Q: What does DFT-PBEsol give for Ag2 Cl3 In1 (space group Immm, No. 71)?
A: The frequency of the highest optical mode at Γ in the computed cell is 236.5 cm-1.

Q: What does DFT-r2SCAN give for Ag8 Au2 In1 Sb1 (space group C2/m, No. 12)?
A: The frequency of the highest optical mode at Γ in the computed cell is 153.3 cm-1.